DFT results

formula & space group & theory & remark & magnetic moment [μB/formula unit] \\
\hline
Y3Co3Zn & No. 63 & r²SCAN & - & 0.00 \\
C15 YFe2 & Fd-3m & r²SCAN & - & 3.70 \\
NdAuAl & No. 189 & PBEsol & doubtful: the run may have ended in a false, metastable or unconverged electronic or spin state; another spin order may be lower & 3.48 \\
Co5Rh2 & C2/c & r²SCAN & - & 11.21 \\
EuIr2Si2 & No. 139 & PBE & in its own antiferromagnetic order & 0.00 \\
Mo5O14Cl2 & Cm & r²SCAN+rVV10 & - & 0.00 \\
Ca2Fe2SiO7 & No. 4 & PBE+U & - & 0.00 \\
RePdP2 & No. 14 & r²SCAN+rVV10 & - & 0.00 \\